DFT results

the potassium bismuth tin oxide K₃Bi₃SnO₈ (R-3m, rhombohedral) was studied in r2SCAN, where its formation energy equals -1.48 eV per atom. TiZrCu₂Tl₂Te₆ (C2/m, monoclinic) was studied in r2SCAN, where its formation energy equals -0.61 eV per atom. Within r2SCAN, intermetallic Ti₂FeCo₃ (R-3m, rhombohedral) is found to have a shear modulus of 71.5 GPa, a Young's modulus of 187 GPa, a Poisson ratio of 0.31, a density of 7.15 g/cm³, a hydrostatic bulk modulus of 164 GPa and a universal anisotropy index of 1.0. PdPt3GeSi3 (R3m) was studied in PET-OMat-S (machine-learned potential), where its volume equals 15.5 Å³ per atom. Within r2SCAN, the (001) surface of LaAgOS (P4/nmm) (ending in half a plane of Ag over S) is found to have a surface energy of 0.83 J/m². the barium calcium cadmium fluoride BaCaCd₂F₈ (Pmmm, orthorhombic) was studied in r2SCAN, where its energy above hull equals 59 meV/atom, its cohesive energy equals 4.40 eV/atom and its density equals 5.22 g/cm³. Co2Mn3S8 (C2/m) was studied in r2SCAN, where its shear modulus equals 34.1 GPa, its Young's modulus equals 85.0 GPa, its Poisson ratio equals 0.25, its density equals 3.90 g/cm³, its hydrostatic bulk modulus equals 49.3 GPa and its universal anisotropy index equals 2.0. Within r2SCAN+rVV10, Ag₅TeSe₂ (I4/mmm, tetragonal) is found to have an interband ε2 (3 eV) of 9.3 and an interband ε2 (5 eV) of 9.5. Within r2SCAN, calcium metagermanate (CaGeO₃) (I4₁/a, tetragonal) (absolute temperature 300 K) is found to have a median free path (heat carriers) of 50 nm, a median speed (heat carriers) of 3.7 km/s and a median lifetime (heat carriers) of 11 ps. tricopper silicide (Cu₃Si) (Pm-3n, cubic) was studied in r2SCAN, where its plasma frequency equals 5.22 eV, its rms Fermi velocity equals 5.97 ×10⁵ m/s and its resistivity times mean free path equals 12.5 ×10⁻¹⁶ Ω m². Within r2SCAN, SmZn3 (Pnma) is found to have a width of hyperbolic range of 0.00 eV and a mean interband ε2 from 800 to 2500 nm of 39. the titanium iridium germanide Ti₆Ir₅Ge (C2/m, monoclinic) was studied in r2SCAN, where its nearest neighbours (Ti–Ir) equals 2.62 Å and its nearest neighbours (Ti–Ge) equals 2.70 Å. The Sn 3d5/2 core level of CaSnO3 (Pnma) was studied in HSE06, where its binding energy from the valence band top equals 480.56 eV. Within PBEsol, Mn2B2Ge (Cmmm) is found to have a density of states within about 0.2 eV of the Fermi level of 0.639 states/eV per atom, a spin polarisation near the Fermi level of 32.92 % and a largest spin moment on one atom of 0.705 μB. Within r2SCAN, holmium orthoaluminate perovskite (absolute temperature 600 K) is found to have a lattice thermal conductivity within one 100 nm grain (a) of 3.7 W/(m K), a lattice thermal conductivity within one 100 nm grain (b) of 4.5 W/(m K) and a lattice thermal conductivity within one 100 nm grain (c) of 4.1 W/(m K). the sodium nickel oxide Na₄Ni₅O₁₀ (P-1, triclinic) was studied in r2SCAN+U, where its hole mass (along a) equals 2.9 m_e and its hole mass (at 16° from b) equals 40 m_e.